Simulation summary

formula; space group; case; theory; remark; result
Sr3Hf2O7; Cmc21; -; DD-r2SCANH with spin-orbit coupling; -; DD-r²SCANH Eg(min. direct) − Eg(fundamental) 0.00 eV
K2MnVCl6; P21/c; -; r2SCAN+U; -; "V–Cl nearest-neighbor distance 2.52 Å; Mn–Cl nearest-neighbor distance 2.54 Å; K–Cl nearest-neighbor distance 3.13 Å"
Ca3P4O13; C2/c; -; r2SCAN meta-GGA; -; average volume per atom 12.4 A^3/atom
Y2Cu2O2SeS; P4mm; -; r2SCAN + spin-orbit coupling; -; "valence-band spin splitting Δv 0.00 meV; spin splitting ΔCB 0.00 meV"
Na4IrO5; I4; -; r2SCAN meta-GGA; -; bulk elastic modulus 50 GPa
GaAl5As6; Pmm2; -; GGA-PBEsol; -; static relative permittivity 12.2
K2PbGeBr6; R3; -; r2SCAN+rVV10; -; electron band mass 0.59 m_0
alpha-Y2TiO5; -; -; r2SCAN meta-GGA; -; "c-axis hole mass mh,c 1.4 m_0; effective mass of holes in the b direction 1.4 m_0"
K2NaAlF6; Fm-3m; -; r2SCAN meta-GGA; -; "√⟨u²⟩ per Cartesian component for K at 298 K 0.121 Å; √⟨u²⟩ per Cartesian component for Na at 298 K 0.094 Å; √⟨u²⟩ per Cartesian component for Al at 298 K 0.080 Å; √⟨u²⟩ per Cartesian component for F at 298 K 0.125 Å"
Rb2Pt3ZrS6; Fmmm; -; r2SCAN meta-GGA; -; "energy above hull (E_hull) 0.0 meV/atom; cohesive energy 4.69 eV/atom; ρ 5.82 g/cc; formation enthalpy with spin-orbit coupling -1.176 eV/atom"
KAg2Sb2; C2/m; -; r2SCAN+rVV10; -; "Vzz at the Sb nucleus 21.4 ×10²¹ V/m²; EFG asymmetry parameter η at the Sb site 0.18; Sb quadrupolar coupling magnitude 282 MHz; highest Sb NQR frequency 83.9 MHz"
YNiZn3; P21/m; -; vdW-DF; doubtful: it includes the strain energy of another functional's geometry; formation enthalpy -0.33 eV/atom
YHBrI; R3m; -; r2SCAN+D3(BJ); without LO-TO splitting; highest Γ-point phonon frequency 1013 cm-1
non-crystalline Al–Hf–O (25 at.% Al, 12.5 at.% Hf and 62.5 at.% O); -; -; r2SCAN+rVV10; "a learned potential made the glass; this method failed its lab check; its conductivities tend to be low"; "κAF at 300 K 0.996 W m⁻¹ K⁻¹; thermal diffusivity a (T = 300 K) 0.398 mm²/s"
Sr4La2Sb3O2; I4/mmm; -; r2SCAN+rVV10; -; "width of the hyperbolic frequency range 0.52 eV; average interband ε₂ between 800 and 2500 nm 1.5"
La2Ag2O2TeSe; P4mm; F on Se's site; r2SCAN with HSE06 band edges; -; PL FWHM (300 K, electron capture, initial charge 0) 0.36 eV
K2CuPdF6; I4/mmm; -; r2SCAN+U; -; average volume per atom 14.4 A^3/atom
Li2LaInO4; I-42m; -; r2SCAN meta-GGA; -; "n(La 5d) per atom summed over filled states 1.3; occupied La 5d band center relative to the valence band maximum -1.86 eV; n(La 4f) per atom summed over filled states 0.2; occupied La 4f band center relative to the valence band maximum -1.05 eV; n(In 5s) per atom summed over filled states 0.6; occupied In 5s band center relative to the valence band maximum -4.05 eV"
Ti4GaSn(11-20); P-6m2; film 4.6 angstroms in thickness; TM; -; calculated energy gap 0.00 eV
In2Al3P5; R3m; -; r2SCAN meta-GGA; -; electron band mass 0.35 m_0
tarbuttite (Zn2(PO4)(OH)); -; T = 300 K; r2SCAN meta-GGA; -; "phonon frequency below which 50% of the heat is carried 46 cm-1; phonon frequency below which 90% of the heat is carried 142 cm-1"
BaCaPd2In4; Amm2; -; r2SCAN meta-GGA; -; "elastic constant C44 22.7 GPa; elastic constant C55 24.5 GPa; elastic constant C66 47.4 GPa"
LiGdGe28Te6Se24; Pm; -; r2SCAN meta-GGA; -; formation enthalpy -0.24 eV/atom
C6H4ClN3; P-1; under an applied pressure of 1.5 GPa; HSE06+BSE; -; "exciton binding energy (lowest direct state) 1.144 eV; energy of the first bright exciton 2.720 eV"
hexagonal Ho(OH)3(10-11); -; terminated by a half-occupied layer of H, with O, a half-occupied layer of H and O beneath; r2SCAN meta-GGA; -; surface formation energy 0.51 J/m²
YTeSe; Immm; -; r2SCAN+rVV10; -; "position of the reflectivity dip 470 nm; dip reflectance 22 %"
La2Pt4Ge3P; Pm; -; r2SCAN meta-GGA; -; "n(La 5d) per atom summed over filled states 2.2; EF-referenced center of mass of the occupied La 5d partial DOS -2.92 eV; n(La 4f) per atom summed over filled states 0.2; EF-referenced center of mass of the occupied La 4f partial DOS -2.20 eV; n(Pt 5d) per atom summed over filled states 8.9; EF-referenced center of mass of the occupied Pt 5d partial DOS -3.94 eV"
Rb2TiF6; P63mc; -; r2SCAN meta-GGA; -; "upper-bound estimate of the polarization reversal barrier Eb 462 meV/atom; upper bound on the polar well depth 39.1 meV/atom; upper limit of the intrinsic coercive field 144 MV/cm; excess energy of the non-polar reference phase over the polar crystal 462 meV/atom"
Ba2MnTeO6; Fm-3m; -; r2SCAN+U; -; magnetization M 0.00 Bohr magnetons per atom
fcc Ag(100)/tetragonal CaHI(001) interface, lattice match 2; -; -; r2SCAN+rVV10 with HSE06 band edges; this method failed a lab check: a barrier's change between two metals on one substrate; "ΦBn 0.844 eV; ΦBp 3.07 eV"
MgRh2IrO6; R3; T = 600 K; r2SCAN meta-GGA; -; "cubic anharmonicity of the forces at classical thermal amplitudes as a percentage of the harmonic term 19; percent of heat-carrying phonon scattering due to four-phonon processes 5; percent of lattice heat conduction due to interband phonon tunneling 3"
Pm2O3; P-3m1; at 300 K; r2SCAN meta-GGA; -; "phonon frequency below which 50% of the heat is carried 68 cm-1; phonon frequency below which 90% of the heat is carried 278 cm-1"